optB88-vdW run on NbFeSb (F-43m) finished: conventional cell volume (Z = 4) = 211.3 Å³, volume per atom = 17.61 Å³
LDA run on rhombohedral zirconium tantalum silicide ZrTaSi2 (R-3m) finished: conventional cell volume (hexagonal axes, Z = 3) = 208.3 Å³, volume per atom = 17.36 Å³
PBEsol run on zeta-dimanganese nitride finished: conventional cell volume (12 atoms) = 110.9 Å³
r2SCAN run on orthorhombic potassium aluminum titanium oxide KAlTiO4 (Pna2_1) finished: conventional cell volume = 446.9 Å³, number of formula units Z = 4, volume per atom = 15.96 Å³
MACE-MPA-0 (a learned potential that was trained on PBE), at its own relaxed structure and not DFT's run on yuanjiangite (AuSn) finished: conventional cell volume = 95.40 Å³, number of formula units Z = 2
vdW-DF-cx run on gamma-TaNO finished: conventional cell volume = 323.2 Å³, number of atoms in the cell = 24
PBEsol run on orthorhombic YbCl2 (ytterbium dichloride) (Pbca) finished: conventional cell volume (Z = 8) = 573.6 Å³
r2SCAN run on rhombohedral platinum boride Pt3B2 (R32) finished: conventional cell volume (hexagonal axes) = 190.5 Å³, number of formula units Z = 3
r2SCAN run on tetragonal GeSi9 (I-4) finished: conventional cell volume (20 atoms) = 406.8 Å³, volume per atom = 20.34 Å³
SevenNet-0 (machine-learned potential) run on Au3InBi2 (I4/mmm) finished: conventional cell volume = 313.4 Å³, number of atoms in the cell = 12
r2SCAN+rVV10 run on monoclinic Sb2SiS6 (P2/c) finished: conventional cell volume = 463.3 Å³, number of formula units Z = 2, volume per atom = 25.74 Å³
PBEsol run on tetragonal barium hafnium zirconium oxide Ba2HfZrO6 (P4/mmm) finished: conventional cell volume = 144.4 Å³, number of formula units Z = 1, volume per atom = 14.44 Å³